Computed values

LaTlSiSe4 (P2_1) by r²SCAN+rVV10 -> density of states effective mass for electrons 1.1 mₑ, effective conduction band density of states (300 K) 2.9e+19 cm^-3, splitting between the lowest and second-lowest conduction bands 0.34 eV, effective hole mass 0.91 mₑ, hole DOS effective mass 2.9 mₑ, effective DOS Nv (T = 300 K) 1.2e+20 cm^-3
Ca3Al2Si2 (Immm) by r2SCAN -> density of electronic states at εF 0.24 per eV per atom
Zn8Hg6CuGdSe8S8 (Cm), (31-1)-oriented surface by r²SCAN+rVV10 -> γ_surf 0.49 J m-2
Ca2Ge7O16 (P-4b2), Cl on O's site, site 8i at 0.07 0.86 0.34, in the growth that favours it most by r²SCAN with HSE06 band edges -> defect formation energy at the valence band maximum (q = +1) -1.99 eV, defect formation energy at the valence band maximum (q = -1) 6.28 eV
Sn3VSe5Te3 (P3m1) by PBEsol+DMFT -> highest long-lived on-site d-electron moment in the paramagnetic (PM) phase 1.936 μB, largest equal-time local magnetic moment of any d shell 2.455 μB, quasiparticle mass renormalization 2.622
MoW3Ge4Si4 (P4mm) by PBEsol -> electronic DOS in a window of about ±0.4 eV centered on the Fermi energy 0.203 states/eV per atom
Ga2B2As3Sb (P3m1) by PET-OMat-S (machine-learned potential) -> C44 25.29 GPa, Poisson's ratio (Hill) 0.317, Vickers hardness (empirical model) 4.564 GPa, longitudinal sound velocity vl (polycrystalline) 4.595 km s⁻¹, transverse sound velocity vt of the polycrystalline aggregate 2.377 km s⁻¹, elastic-constant Debye temperature TD 293.3 K
AgCu3Cl4 (I-42m), (001) plane strained biaxially by +1.6%, remaining dimensions unchanged by HSEsol -> computed direct band gap 2.075 eV, energy relative to the unstrained structure 3.337 meV/atom, average in-plane stress (tensile positive) 1.564 GPa
moissanite-6H (carborundum), B atom occupying a Si lattice site, Wyckoff position 2b at (1/3, 2/3, 0.17), growth conditions that minimize the defect formation energy by r²SCAN with HSE06 band edges (remark: further charges may be stable) -> defect formation energy at the valence band maximum (q = 0) 2.56 eV, defect formation energy at the valence band maximum (q = -1) 2.98 eV
AuAgPd2 (P4/mmm) by r2SCAN -> shortest Pd–Ag bond length 2.83 Å, shortest Pd–Au bond length 2.83 Å
Pu4SrO12 (C2/m) by r2SCAN -> b-axis hole effective mass 1.7 mₑ, effective hole mass along the ab-plane normal 7.7 mₑ
cesium hexafluoroaurate(V) (R-3) by r²SCAN shifted to the HSE06 gap -> zero-frequency electronic refractive index 1.67, clamped-ion dielectric permittivity ε(∞) 2.78, index of refraction n for 589 nm light 1.70, long-wavelength Δn 0.008, birefringence value (Δn) at λ = 589 nm 0.008, Abbe number 31
PdRhMnGe (I-4m2) by r2SCAN -> Fermi-level DOS projected onto Mn 3d orbitals (per eV per Mn atom) 0.20, Fermi-level DOS projected onto Rh 4d orbitals (per eV per Rh atom) 0.52, Fermi-level DOS projected onto Pd 4d orbitals (per eV per Pd atom) 0.20, Fermi-level DOS projected onto Ge 4s orbitals (per eV per Ge atom) 0.047, Fermi-level DOS projected onto Ge 4p orbitals (per eV per Ge atom) 0.34
AuAl2(111)/SnSe monolayer by r²SCAN+rVV10 (remark: the sheet didn't stay whole) -> unrelaxed W_sep 1.170 J m-2, interfacial spacing 2.437 Å, work function Φ of the contact 4.462 eV, vacuum-level shift ΔE_vac upon sheet adsorption -0.322 eV
Cr16V5Ti3 (P-43m) by MACE-MPA-0 (machine-learned potential) -> cell volume per atom 13.0 Å3/atom
MgTa0.5Bi1.5O6 (P42/mnm), random alloy by HSE06 -> computed energy band gap 1.68 eV